monoclinic CsKIn$_{2}$O$_{2}$ in Cm, No. 8, +2.4% [001]/[010] shear strain
functional: DFT (PBEsol)
lowest optical phonon at the zone centre (negative if imaginary): 54.73 cm⁻¹

trigonal InGaN$_{2}$ in P3m1, No. 156, uniaxially strained by -3% along [0001], zero transverse strain
functional: GFN1-xTB (tight binding)
lowest optical phonon at the zone centre (negative if imaginary): 75.40 cm⁻¹

orthorhombic TiRh$_{2}$Zn in Pmmm, No. 47
functional: HSE06 hybrid DFT
lowest optical phonon at the zone centre (negative if imaginary): 140.9 cm⁻¹

Be5Cu in F-43m
functional: DFT-LDA
lowest optical phonon at the zone centre (negative if imaginary): 255.8 cm⁻¹